{"compound": "Zr₆FeTe₂", "space_group": "#189", "method": "r²SCAN", "remark": "the magnetic order is undecided", "net magnetization [μ_B/atom]": 0.15}
{"compound": "Sr₃AlSb₃", "space_group": "#64", "system": "hole carriers", "method": "r2SCAN with spin–orbit coupling", "remark": "The undoped crystal's own electrons and holes change the coefficient by 10 μV/K or more up to 10¹⁹ per cm³ at 900 K, and the second set's often at heavier doping and lower temperature too. Those values hang on the gap, and on giving electrons and holes the same relaxation time. r2SCAN usually makes a gap too narrow. HSE06 gives these bands a gap of 0.83 eV", "Seebeck coefficient at 300 K and a carrier concentration of 1e+18 cm⁻³ [μV K⁻¹]": 467, "Seebeck coefficient at 300 K and a carrier concentration of 1e+19 cm⁻³ [μV K⁻¹]": 275, "Seebeck coefficient at 300 K and a carrier concentration of 1e+20 cm⁻³ [μV K⁻¹]": 113, "Seebeck coefficient at 300 K and a carrier concentration of 1e+21 cm⁻³ [μV K⁻¹]": 24}
{"compound": "Sr₂AgIn₃Al₄", "space_group": "#115", "method": "r²SCAN", "lightness in the CIE L*a*b* color space": 81, "CIELAB a* (+ red, − green)": 1, "b* value": -2, "CIELAB chroma C*": 3}
{"compound": "wadsleyite (Mg₂SiO₄)", "system": "Cl substitutional on O, 4e Wyckoff site, (x, y, z) = (0, 0.25, 0.78)", "method": "HSE", "(+/0) charge transition level above the VBM [eV]": 6.54, "(+/0) charge transition level below the CBM [eV]": 0.10}